| Formula | Space group | Method | Result |
|---|---|---|---|
| beta-dimolybdenum nitride | - | r2SCAN | volume of the unit cell (12 atoms) 144.0 Å³; volume per atom 12.00 Å³ |
| NaMgAlF6 | No. 150 | PBE0 | volume of the unit cell 302.1 Å³; number of formula units Z 3 |
| Os (osmium) | No. 194 | PBEsol | volume of the unit cell 27.81 Å³; number of atoms in the cell 2 |
| KC3O4N3 | No. 11 | r2SCAN | volume of the unit cell 669.2 Å³; number of formula units Z 4 |